{"compound": "Zr2Ga6H", "space_group": "#139", "method": "r2SCAN meta-GGA", "mass per unit volume [g cm⁻³]": 7.08, "cohesion energy [eV/atom]": 3.70, "density of states at the Fermi level [per eV per atom]": 0.279}
{"compound": "zirconium monoiodide (ZrI)", "space_group": "#166", "method": "r²SCAN+D3", "mass per unit volume [g cm⁻³]": 6.18, "decomposition energy ΔE_d (compound minus competing phases) [meV/atom]": 50, "density of states at the Fermi level [per eV per atom]": 0.19}